DFT results

Formula, Space group, Theory, Result
PtNiCuAl3 intermetallic, P4mm, rev-vdW-DF2, unit cell volume (Z = 1) 79.45 Å³
ruthenium monoboride, P-6m2, rSCAN, unit cell volume 20.11 Å³; number of atoms in the cell 2
delta-molybdenum mononitride, P6_3mc, MACE-MPA-0 (machine-learned potential), unit cell volume (Z = 8) 159.2 Å³
Zn2BiBr, R-3m, r²SCAN, unit cell volume (hexagonal axes) 298.0 Å³; number of atoms in the cell 12; volume per atom 24.83 Å³
zinc-blende GaN, F-43m, SCAN, unit cell volume (Z = 4) 93.67 Å³
Nb3Ru, C2/m, BEEF-vdW, unit cell volume (8 atoms) 135.5 Å³; volume per atom 16.94 Å³
ScSiGeTaO8, I-4m2, GGA-PBEsol, unit cell volume (24 atoms) 259.3 Å³
Zn2VSe4, I-4, SevenNet-l3i5 (machine-learned potential), unit cell volume 348.8 Å³; number of formula units Z 2
RuZn2, P4/mmm, vdW-DF3-opt1, unit cell volume 49.89 Å³; number of formula units Z 1
delafossite CoO2Pd, -, CHGNet 0.3.0 (machine-learned potential), "unit cell volume (hexagonal axes, 12 atoms) 129.2 Å³; volume per atom 10.76 Å³"
F2OSeY2, R-3m, GGA-PBEsol, "unit cell volume (hexagonal axes, 36 atoms) 548.6 Å³"
AsHO4Zn2, P1, r²SCAN, unit cell volume (Z = 1) 119.0 Å³; volume per atom 14.88 Å³
aluminum phosphide, C2/m, PET-OMAD-S (machine-learned potential), unit cell volume 167.8 Å³; number of formula units Z 4
Al8SSe3Te4, P3m1, r2SCAN+D3(BJ), unit cell volume 440.0 Å³; number of atoms in the cell 16
RhBe6 intermetallic, P-6m2, r²SCAN, unit cell volume 61.11 Å³; number of atoms in the cell 7
Hf3MoZn2 intermetallic, Fd-3m, r²SCAN, unit cell volume 1753 Å³; number of atoms in the cell 96